r²SCAN+rVV10 gives trigonal KS6TaU in P312 a bulk modulus of 25 GPa.
DFT (r2SCAN) gives tetragonal Ir3La2MnSi4 in P-4m2 a bulk modulus of 147 GPa.